- orthorhombic Li2NiO2 in Immm, orthorhombic: r2SCAN+U incompressibility 109 GPa
- P-4m2 InGaSb2(100) [zincblende (110)] on P63/mmc WSe2(0001): r2SCAN+rVV10 interfacial work of separation 0.236 J/m², minimum atom–atom distance between film and substrate 3.43 Å, interface dipole (ID) -0.0149 eV
- triclinic C7H12ClNO6 in P-1, triclinic: r2SCAN+rVV10 electron DOS mass m_de 4.4 mₑ, effective density of states in the conduction band at room temperature 2.3e+20 per cm³, energy separation between the two lowest conduction bands 0.28 eV, hole effective mass 17 mₑ, m_h* (DOS) 10 mₑ, N_v at room temperature 8.5e+20 per cm³
- tetragonal BaSrW2O8 in I-4, tetragonal: r2SCAN meta-GGA (remark: doubtful) electron band mass 2.09 mₑ
- cubic Fe5Al3 in Im-3m, cubic, biaxial ε_∥ = +2%, (001) plane: DFT-LDA atomic volume 11.0 Å^3/atom
- orthorhombic iron(III) oxyfluoride in Pmn2_1, orthorhombic: r2SCAN+U and HSE06 elastic constant C44 107 GPa, elastic constant C55 69.8 GPa, elastic constant C66 60.1 GPa
- CaV3Sb4 in Fmmm: r2SCAN meta-GGA modulus of elasticity in shear 45.9 GPa, Young's modulus E 108 GPa, Poisson ratio 0.18, D_calc 6.55 g cm⁻³, hydrostatic bulk modulus 55.8 GPa, Ranganathan–Ostoja-Starzewski anisotropy index 0.04
- rhombohedral SrLa2Ir9 in R-3m, rhombohedral: r2SCAN meta-GGA optical reflectivity R at 450 nm 59 %, optical reflectivity R at 550 nm 61 %, optical reflectivity R at 633 nm 64 %, optical reflectivity R at 650 nm 65 %